CaIrF6 (space group R-3), (01-12) surface by DFT (r2SCAN) -> surface ionization energy 6.95 eV
TaB contact on β-Ga2O3(100) by DFT (r2SCAN) -> interface energy 1.23 J/m²
Mg3MnSe2Te2 (space group R3m) by PET-OMat-S+D3(BJ) (machine-learned potential) (remark: not the ground state) -> lowest optical phonon at the zone centre (negative if imaginary) 23.27 cm⁻¹
SnMgO3 (space group Cmcm, orthorhombic) by WC -> hole mass (harmonic mean over directions) 1.845 m_e
GaInLi2Se4 (space group I-4, tetragonal), under uniaxial strain of +3% in the [001] direction by DFT (PBEsol) -> lowest optical phonon at the zone centre (negative if imaginary) 61.10 cm⁻¹, mean electronic relative permittivity 6.090, long-wavelength refractive index (mean over directions) 2.468, birefringence (extraordinary less ordinary index) 0.112
AlZn2Au4Cu (space group R-3m, rhombohedral) by DFT (r2SCAN) -> bulk modulus 141 GPa
C9H15BN8 (space group P-1, triclinic) by r²SCAN+rVV10 -> shear modulus 4.8 GPa, Young's modulus 12.9 GPa, Poisson ratio 0.33, density 1.34 g/cm³, hydrostatic bulk modulus 12.7 GPa, universal anisotropy index 4.3
monoclinic YTaO4(010)/tetragonal MgF2(100) interface by r²SCAN+rVV10 -> work of separation 1.43 J/m², shortest distance across 2.08 Å, interface dipole -0.73 eV
Nb2TaSiGe (space group Cmmm, orthorhombic), 2/2 superlattice by DFT (r2SCAN) -> mean distance from Ge to its 9 nearest neighbours 2.681 Å
WC-type ZrTe, hole carriers by r²SCAN with spin–orbit coupling (remark: The undoped crystal's own electrons and holes change the coefficient by 10 μV/K or more up to 10²⁰ per cm³ at 300 K, up to 10²⁰ at 600 K and up to 10²¹ at 900 K, and the second set's often at heavier doping and lower temperature too. Those values hang on the overlap, and on giving electrons and holes the same relaxation time. r2SCAN can close a real gap. HSE06 gives these bands no gap) -> highest power factor over relaxation time (300 K) 5.8 ×10¹⁰ W/(m K² s), highest power factor over relaxation time (600 K) 17 ×10¹⁰ W/(m K² s), highest power factor over relaxation time (900 K) 30 ×10¹⁰ W/(m K² s)
SnAgK2Cl8 (space group P-1, triclinic) by r²SCAN+rVV10 shifted to the HSE06 gap -> refractive index at 589 nm (at 48° from c) 1.72, refractive index at 589 nm (at 41° from b) 1.91, refractive index at 589 nm (at 51° from b) 2.01
Pb2TeBr2 (space group P-3m1) by r²SCAN+rVV10 shifted to the HSE06 gap -> refractive index at 589 nm (across c) 3.41, refractive index at 589 nm (along c) 3.18
BaPdGaGe2 (space group I-4m2) by DFT (r2SCAN) -> field gradient Vzz (Ba) 0.45 ×10²¹ V/m², field gradient's asymmetry (Ba) 0.00, quadrupole coupling size (Ba) 2.55 MHz, highest NQR line (Ba) 1.27 MHz, field gradient Vzz (Pd) -2.77 ×10²¹ V/m², field gradient's asymmetry (Pd) 0.00
Pr2SiO4Te (space group Pbcm) by DFT (r2SCAN) -> strongest infrared line 907 cm-1, strongest infrared line's intensity 1079 km/mol, total infrared intensity 6441 km/mol, highest polar longitudinal frequency 953 cm-1
Na5SiAs3 (space group P2_1/c, monoclinic) by DFT (r2SCAN) -> hydrostatic bulk modulus 29.6 GPa
SrGeWO6 (space group P312) by DFT (r2SCAN) -> distance to the next valence band 0.00 eV